{"compound": "Hf2GeSiO8", "space_group": "Cmm2, #35", "method": "PET-OMat-S (machine-learned potential)", "volume of the conventional unit cell [Å³]": 257.5, "number of formula units Z": 2}
{"compound": "Sc6Ir3CuAg2", "space_group": "Immm, #71", "method": "r2SCAN", "volume of the conventional unit cell (Z = 2) [Å³]": 421.2}
{"compound": "W3Fe", "space_group": "R-3m, #166", "method": "EAM (force field)", "volume of the conventional unit cell (hexagonal axes, Z = 3) [Å³]": 178.6, "volume per atom [Å³]": 14.88}
{"compound": "CoNi5Si3", "space_group": "Pnma, #62", "method": "r2SCAN", "volume of the conventional unit cell (Z = 4) [Å³]": 382.3, "volume per atom [Å³]": 10.62}
{"compound": "Hg4PbBi3", "space_group": "I4/mmm, #139", "method": "r2SCAN", "volume of the conventional unit cell (16 atoms) [Å³]": 447.0}
{"compound": "Tl2Pb(SeO4)2", "space_group": "R-3m, #166", "method": "r²SCAN+rVV10", "volume of the conventional unit cell (hexagonal axes, Z = 3) [Å³]": 623.6}
{"compound": "TaP", "space_group": "P-6m2", "method": "r2SCAN", "volume of the conventional unit cell (Z = 1) [Å³]": 31.61}
{"compound": "RbK2TlCl4", "space_group": "P2/m", "method": "WC", "volume of the conventional unit cell [Å³]": 254.5, "number of formula units Z": 1, "volume per atom [Å³]": 31.82}
{"compound": "GeTa2O6", "space_group": "C2/c, #15", "method": "r²SCANh", "volume of the conventional unit cell (36 atoms) [Å³]": 450.4}
{"compound": "Zn3AsI3", "space_group": "Pm", "method": "r²SCAN+rVV10", "volume of the conventional unit cell [Å³]": 212.5, "number of formula units Z": 1}
{"compound": "EuAg7ZnIn7Te12Se4", "space_group": "P1", "method": "r²SCAN+rVV10", "volume of the conventional unit cell (32 atoms) [Å³]": 1013}
{"compound": "Mg2Cd3S3Se2", "space_group": "Imm2, #44", "method": "MACE-MPA-0 (machine-learned potential)", "volume of the conventional unit cell [Å³]": 530.9, "number of formula units Z": 2, "volume per atom [Å³]": 26.54}
{"compound": "GeSi3O8", "space_group": "C2, #5", "method": "SevenNet-0 (machine-learned potential)", "volume of the conventional unit cell [Å³]": 368.7, "number of formula units Z": 2, "volume per atom [Å³]": 15.36}
{"compound": "MoCu4", "space_group": "I4/m, #87", "method": "r2SCAN", "volume of the conventional unit cell (Z = 2) [Å³]": 123.9}
{"compound": "LiYGe", "space_group": "Pnma", "method": "r2SCAN", "volume of the conventional unit cell [Å³]": 242.3, "number of atoms in the cell": 12, "volume per atom [Å³]": 20.19}
{"compound": "MoNiB2", "space_group": "P2_1/m, #11", "method": "r²SCAN+rVV10", "volume of the conventional unit cell (8 atoms) [Å³]": 73.01}
{"compound": "Al2S3", "space_group": "C2/m", "method": "r2SCAN", "volume of the conventional unit cell (20 atoms) [Å³]": 377.0, "volume per atom [Å³]": 18.85}
{"compound": "Sc4GaTe2Se", "space_group": "P2/m, #10", "method": "r2SCAN", "volume of the conventional unit cell [Å³]": 186.0, "number of atoms in the cell": 8}
{"compound": "Mg4SSeTe2", "space_group": "P3m1, #156", "method": "PBEsol", "volume of the conventional unit cell (8 atoms) [Å³]": 228.6}
{"compound": "frankdicksonite (BaF2)", "method": "HSE06+D3", "volume of the conventional unit cell [Å³]": 232.4, "number of atoms in the cell": 12}
{"compound": "CdTe", "method": "r2SCAN", "volume of the conventional unit cell (Z = 4) [Å³]": 282.0}
{"compound": "SrGaSn", "space_group": "P63/mmc", "method": "PBE", "volume of the conventional unit cell [Å³]": 348.7, "number of formula units Z": 4, "volume per atom [Å³]": 29.06}
{"compound": "vacancy-ordered double perovskite Cs2TeI6", "method": "OFR2", "volume of the conventional unit cell [Å³]": 1574, "number of formula units Z": 4}
{"compound": "Re3B", "space_group": "Cmcm, #63", "method": "r2SCAN", "volume of the conventional unit cell (16 atoms) [Å³]": 197.0, "volume per atom [Å³]": 12.31}